CdI2-type hafnium diselenide, +3% [1-100]/[0001] shear strain by DFT-LDA => lowest Γ-point phonon frequency excluding acoustic modes (imaginary reported as negative) 98.02 cm-1
BiSbSeTe2 [P2/m, monoclinic] by rVV10 => lowest Γ-point phonon frequency excluding acoustic modes (imaginary reported as negative) 39.26 cm-1
ZnNbO3F [C2/m], at 600 K by r2SCAN meta-GGA => 3rd-order/2nd-order force ratio in percent for thermal displacements with classical statistics 21, % of heat-carrying phonon scattering from 4ph processes 17, percentage of κ_lat carried by phonon coherences 24
ZnAu5Mn [P4/mmm, tetragonal] by r²SCAN+SOC => magnetic anisotropy energy density 0.36 MJ/m³, magnetocrystalline anisotropy energy 0.28 meV per magnetic atom
MoSc3N4 [I-43m, cubic] by HSE06 hybrid DFT => calculated E_g 1.6 eV
CsMg4SbBi2 [P4/mmm, tetragonal] by GGA-PBEsol => harmonic average of the effective mass of holes over crystal directions 0.263 mₑ, G_H 14.95 GPa, polycrystalline Young's modulus (Hill) 36.75 GPa, second-order elastic constant C11 57.82 GPa, second-order elastic constant C12 9.90 GPa
Ti3TaFe2 [P4/mmm] by r2SCAN meta-GGA => plasma frequency ω_p 3.98 eV, Fermi velocity v_F (rms) 3.65 ×10⁵ m/s, ρ·λ 12.3 ×10⁻¹⁶ Ω m², plasma frequency along the direction where it is lowest 3.15 eV, largest intraband plasma frequency 4.34 eV, resistivity–mean free path product along the best axis 10.6 ×10⁻¹⁶ Ω m²
CuAg [P21/m, monoclinic], uniaxially strained by +0.75% along [001] by TM => calculated E_g 0.0 eV
AgPdC2O6 [P-1, triclinic] by r2SCAN meta-GGA => first-neighbor distance r(C–O) 1.26 Å, first-neighbor distance r(Pd–O) 2.05 Å, first-neighbor distance r(Ag–O) 2.37 Å
Ag2ZnPbTe4 [I-42m], at 2 GPa by r2SCAN meta-GGA => lattice parameter a 6.287 Å, unit cell dimension c 12.80 Å, D_calc 6.555 g/cm³, mean nearest-neighbour distance 2.682 Å, minimum first-shell distance around Ag 2.724 Å, longest Ag–neighbour distance in the first coordination sphere 2.724 Å
I4/mcm Zr2Si(001) on Fd-3m LiGa(100), fit 2 by r²SCAN+rVV10 => ideal work of separation 2.73 J/m2, shortest film–substrate distance 2.57 Å, contact potential difference 0.392 eV
PdSc [Cmcm, orthorhombic] by r2SCAN meta-GGA => interband contribution to ε_2 at 0.5 eV 25, interband contribution to ε_2 at 0.75 eV 24, interband contribution to ε_2 at 1 eV 30, interband contribution to ε_2 at 1.25 eV 23, interband contribution to ε_2 at 1.5 eV 22, interband contribution to ε_2 at 2 eV 15